First-principles data

We ran r2SCAN on AlGaN2 (P3m1) and found that its volume of the unit cell (4 atoms) is 43.58 Å³. We ran PBEsol on huanzalaite (magnesium wolframate) and found that its volume of the unit cell is 131.4 Å³, its number of atoms in the cell is 12 and its volume per atom is 10.95 Å³. When CaCu (Pm-3m) is calculated with r2SCAN+rVV10, the cell volume V is 43.35 Å³, the number of formula units Z is 1 and the volume per atom is 21.67 Å³. When ZnCu2GeS2Se2 (P1) is calculated with PBEsol, the cell volume V (Z = 1) is 157.7 Å³. We ran PBEsol on BAlNP (Pmc21) and found that its cell volume V is 92.15 Å³, its number of atoms in the cell is 8 and its volume per atom is 11.52 Å³. When YBa2S3 (P-3m1) is calculated with AM05, the unit cell volume (6 atoms) is 163.8 Å³ and the volume per atom is 27.31 Å³. We ran r2SCAN, at 300 K with vibrations on YGG (Y3Ga5O12) (Ia-3d) and found that its unit cell volume is 1872 Å³ and its number of atoms in the cell is 160. When Na3Os5Pb2 (P-3m1) is calculated with r2SCAN, the unit-cell volume (Z = 8) is 1742 Å³ and the volume per atom is 21.78 Å³. When MoWN2 (P63/mmc) is calculated with PBE, the cell volume is 81.30 Å³ and the number of formula units Z is 2. We ran r2SCAN on Al2TiBa3O9 (P-3m1) and found that its unit cell volume is 183.8 Å³ and its number of formula units Z is 1. When Sn2GaMn6Si3 (Cmmm) is calculated with MACE-MPA-0 (machine-learned potential), the volume of the conventional unit cell is 334.1 Å³ and the number of atoms in the cell is 24. When InBi2Se4 (Pbam) is calculated with MACE-MPA-0 (machine-learned potential) (remark: doubtful: it relaxed to a cell whose proportions differ from the given one's by over 8%), the unit cell volume is 408.9 Å³ and the number of atoms in the cell is 14. We ran MS1 on RbZnP (P-6m2) and found that its volume of the unit cell is 79.69 Å³ and its number of formula units Z is 1. We ran r2SCAN+U on MoSi2O7 (P4/mnc) and found that its unit cell volume (80 atoms) is 1308 Å³. When Be4CsP3 (P4/mmm) is calculated with LAK, the volume of the conventional unit cell (8 atoms) is 138.8 Å³. We ran r2SCAN on Ca4Pd3Ag (Pmm2) and found that its unit-cell volume is 192.2 Å³ and its number of atoms in the cell is 8.